Calculated properties

Compound	Space group	System	Method	Remark	Surface energy [J/m²]
Al2Ba3Se6	#15	(11-1) surface plane, outermost layer Se, subsurface Ba	r2SCAN+rVV10	-	0.44
Li3MoN3	Cc	(010) surface	r²SCAN	-	0.92
AuRuF6	R-3	(11-20) surface, ending in F over F	r²SCAN	-	0.17
TiSrSi4N7	#186	(10-11) surface plane	r²SCAN	may be polar	1.78